Computed values

* Mg2TaO4 (#51): r2SCAN crystal density 6.17 g/cm³, E_hull (compound itself excluded from the hull) 88 meV per atom, cohesive energy 6.16 eV/atom
* Ba2MgGa2P4 (#12), lanthanum atom occupying a barium lattice site: DD-RSH-CAM ε(+/0) − Ev 0.96 eV, Ec − ε(+/0) 0.01 eV
* Rb3SbTe3 (#160): r2SCAN hole effective mass (harmonic mean over directions) 0.917 m_e
* La3Ti2O7 (Fmmm): r2SCAN+U D(EF) 0.19 per eV per atom
* CaMgTl2 (#225): r2SCAN formation energy -0.3 eV/atom
* ScMoF6 (#225): r2SCAN+U principal EFG component Vzz at the Sc site 0.00 ×10²¹ V/m², principal EFG component Vzz at the Mo site 0.009 ×10²¹ V/m², Mo quadrupolar asymmetry parameter ηQ 0.00, absolute value of the nuclear quadrupole coupling constant of molybdenum 0.0050 MHz, highest Mo NQR frequency 0.0015 MHz, principal EFG component Vzz at the F site 9.82 ×10²¹ V/m²
* CdSn2F6·6H2O (#2): r2SCAN+rVV10 atomic volume 11 Å^3/atom
* IrIn4S2 (C2/m): r2SCAN+rVV10 free-carrier plasma energy without interband screening 2.66 eV, lowest principal unscreened plasma frequency 1.07 eV, energy of the lowest-lying plasmon 14.07 eV, interband transition threshold 0.40 eV, percentage of solar radiation absorbed by an opaque slab 59 %, daylight transmittance of a 10 nm film 48 %
* La2W2O7 (#88), transition: Curie: r2SCAN+U fit to orders MFA Curie temperature from a fit to different magnetic orderings 232 K, θCW (fit to energies of magnetic configurations) 232 K, width of the magnon spectrum from mapping the energies of magnetic orders onto a spin model 88 meV, spin wave stiffness coefficient from exchange constants fitted to spin configurations 141 meV Å²
* Ni8Ga2P (#71): r2SCAN theoretical energy gap 0.0 eV
* TmNi2Si2 (I4/mmm): r2SCAN stiffness coefficient c11 254 GPa, stiffness coefficient c12 78.9 GPa, stiffness coefficient c13 114 GPa, stiffness coefficient c33 250 GPa, stiffness coefficient c44 89.9 GPa, stiffness coefficient c66 59.3 GPa
* amorphous S-Sb-Ge (29 at.% Sb and 21 at.% Ge, balance S): r2SCAN+rVV10 (remark: a learned potential made the glass) volumetric mass density 4.10 g/cm³